Computed values

triclinic AuICl₆ (space group P1̄) was studied in r2SCAN+rVV10, where its energy spacing of the two uppermost valence bands equals 0.28 eV.